Simulation summary

trigonal Mg₂S₄Si (space group P-3m1); r²SCAN; volume of the conventional unit cell 278.4 Å³; number of atoms in the cell 14
K4P3Cl3 (space group Cm); GGA-PBE; volume of the conventional unit cell (Z = 2) 827.9 Å³; volume per atom 41.39 Å³
trigonal AuGe₃Sc₂ (space group P3m1); r²SCAN; volume of the conventional unit cell 110.2 Å³; number of atoms in the cell 6
monoclinic F₂OTc (space group Cc); r2SCAN+rVV10; volume of the conventional unit cell (16 atoms) 197.8 Å³; volume per atom 12.36 Å³
monoclinic Au₂GeSiY₂ (space group Cm); r²SCAN; volume of the conventional unit cell (24 atoms) 498.2 Å³
tetragonal CsIr₂P₂ (space group I4/mmm); GGA-PBE; volume of the conventional unit cell (Z = 2) 229.1 Å³; volume per atom 22.91 Å³
monoclinic silicon monoselenide (space group C2); r2SCAN+rVV10; volume of the conventional unit cell 209.7 Å³; number of atoms in the cell 8; volume per atom 26.21 Å³
TaRuFeIn (space group F-43m); GGA-PBEsol; volume of the conventional unit cell (16 atoms) 237.0 Å³
orthorhombic rhodium monoarsenide (space group Pnma); r²SCAN; volume of the conventional unit cell (8 atoms) 124.9 Å³
cubic KNaSe (space group F-43m); GGA-PBE; volume of the conventional unit cell 395.2 Å³; number of formula units Z 4; volume per atom 32.94 Å³
rhombohedral Al₃Cu₃Ir (space group R3m); SOGGA; volume of the conventional unit cell (hexagonal axes, Z = 3) 278.4 Å³; volume per atom 13.26 Å³
NbGa3 (space group I4/mmm); LDA; volume of the conventional unit cell 121.2 Å³; number of atoms in the cell 8
monoclinic LiCH₃S (space group P2₁/m); r2SCAN+D4; volume of the conventional unit cell (12 atoms) 160.1 Å³
orthorhombic Al₄As₅Ga (space group Imm2); GGA-PBE; volume of the conventional unit cell 475.1 Å³; number of formula units Z 2
tetragonal O₆RuSr₂Ti (space group I4/m); r²SCAN; volume of the conventional unit cell (Z = 2) 240.8 Å³
GaAlO3 (space group Cm); SevenNet-0 (machine-learned potential); volume of the conventional unit cell 205.3 Å³; number of atoms in the cell 20
rhombohedral PdPt₂Sr₄ (space group R-3m); GGA-PBEsol; volume of the conventional unit cell (hexagonal axes, Z = 3) 572.8 Å³; volume per atom 27.27 Å³
orthorhombic chromium antimonate (space group Pna2₁); r2SCAN+U; volume of the conventional unit cell 255.4 Å³; number of atoms in the cell 24
cubic krypton (space group Fm-3m); r2SCAN+D3(BJ); volume of the conventional unit cell (4 atoms) 185.3 Å³
trigonal Pb₃Se₅Sn₃Te (space group P3m1); GGA-PBEsol; volume of the conventional unit cell 335.4 Å³; number of formula units Z 1; volume per atom 27.95 Å³
orthorhombic Al₄IrPtSr₂ (space group Amm2); r²SCAN; volume of the conventional unit cell 356.8 Å³; number of atoms in the cell 16
tetragonal Ag₃CuLi₄S₄ (space group I-42m); PET-OMAD-S (machine-learned potential); volume of the conventional unit cell 393.7 Å³; number of formula units Z 2; volume per atom 16.40 Å³
orthorhombic CdPb₃SeTe₃ (space group Pmmm); LDA; volume of the conventional unit cell 234.9 Å³; number of atoms in the cell 8; volume per atom 29.37 Å³
orthorhombic FeTaZr (space group Amm2); r²SCAN; volume of the conventional unit cell 419.3 Å³; number of formula units Z 8
MgCuGe (space group P4/nmm); GGA-PBEsol; volume of the conventional unit cell 97.38 Å³; number of formula units Z 2
rhombohedral NdScTe₂ (space group R-3m); r²SCAN; volume of the conventional unit cell (hexagonal axes) 344.3 Å³; number of formula units Z 3
tetragonal CoIr₅ (space group P4/mmm); PET-OMat-S (machine-learned potential); volume of the conventional unit cell (6 atoms) 83.56 Å³
monoclinic AgRhSe₂ (space group C2/m); r²SCAN; volume of the conventional unit cell 332.5 Å³; number of formula units Z 4
Ta3W2V (space group P4/mmm); vdW-DF3-opt1; volume of the conventional unit cell 97.28 Å³; number of formula units Z 1
tetragonal MgO₂Sn (space group P4mm); LDA; volume of the conventional unit cell 67.31 Å³; number of formula units Z 1; volume per atom 16.83 Å³
tetragonal Cu₂GeLuP (space group I4mm); PET-OMat-S (machine-learned potential); volume of the conventional unit cell (10 atoms) 157.0 Å³
orthorhombic AlIn₃O₄ (space group Amm2); rSCAN; volume of the conventional unit cell 267.8 Å³; number of formula units Z 2